Computed values

Within r2SCAN+rVV10, Cs2CrNp2S6 [C2/m] is found to have an energy of cohesion of 4.69 eV atom⁻¹ and a mass density of 5.08 g/cm3.